PET-OMAD-S (machine-learned potential) gives CaInGe in P-62m a volume of the conventional unit cell of 215.5 Å³, a number of formula units Z of 3 and a volume per atom of 23.94 Å³. PBEsol gives PdNi2RhO6 in R3 (remark: doubtful: the cell isn't fully relaxed) a volume of the conventional unit cell (hexagonal axes, 30 atoms) of 294.7 Å³. PBE gives ordered Al0.25Ga0.75Sb in P-43m a volume of the conventional unit cell of 240.5 Å³ and a number of atoms in the cell of 8. r²SCAN gives TiGeSi in F222 a volume of the conventional unit cell (Z = 8) of 357.3 Å³. optB88-vdW gives HfTiAl2 in P4/mmm a volume of the conventional unit cell of 69.88 Å³ and a number of formula units Z of 1. PBEsol predicts that TiGa2 in I41/amd has a volume of the conventional unit cell of 363.2 Å³ and a number of atoms in the cell of 24. MACE-MPA-0 (machine-learned potential) predicts that Pt2GeSi in Pmc21 has a volume of the conventional unit cell of 127.7 Å³ and a number of formula units Z of 2. SevenNet-l3i5 (machine-learned potential) predicts that Pb3ZrNb2O9 in Pmm2 has a volume of the conventional unit cell (Z = 1) of 216.0 Å³ and a volume per atom of 14.40 Å³. r²SCAN predicts that Mg3La2O6 in R3m has a volume of the conventional unit cell (hexagonal axes) of 504.3 Å³ and a number of formula units Z of 3. EAM (force field) gives MoPt2Ag in P4/mmm a volume of the conventional unit cell of 62.73 Å³ and a number of formula units Z of 1. r²SCAN gives Ir3CuAl6 in P3m1 a volume of the conventional unit cell of 153.9 Å³ and a number of formula units Z of 1. r²SCAN predicts that Cs2PdH4 in P42/mnm has a volume of the conventional unit cell (14 atoms) of 343.2 Å³ and a volume per atom of 24.51 Å³.